First-principles data

stannite Cu2ZnGeSe4 (I-42m)
functional: GW (G₀W₀@HSE06)
Z_VBM: 0.74
Z_CBM: 0.78

C₁₈H₁₁BF₂N₂O₂ (P2₁)
functional: r²SCAN+rVV10
formation energy: -0.31 eV/atom

HfZr₂TiO₈ (P-42m), -1% biaxial strain in the (100) plane
functional: evGW@r²SCAN
calculated energy band gap: 6.20 eV

Ga₂Si₂O₇ (C2/m)
functional: GGA-PBEsol
B0: 185 GPa

CoMn2VO6 (R3)
functional: HSE06 hybrid DFT
remark: doubtful
largest single-site spin moment (m_max): 4.270 μB

MgZn₆Mn₁₂O₂₄ (P1)
functional: r²SCAN+U
energy above hull (E_hull): 77 meV atom⁻¹
ρ: 5.20 g/cm³

Cu₂Al₂Se₃S (C2), Se-site F, site 2a at 0 0.73 0, in the growth that favours it most
functional: r²SCAN with HSE06 band edges
formation energy with the Fermi level at midgap: 2.13 eV

In₄As₃P (Pmm2)
functional: r²SCAN+rVV10
hole eff. mass (a direction): 0.30 m0
hole eff. mass (c direction): 0.46 m0
hole effective mass along the b axis: 0.67 m0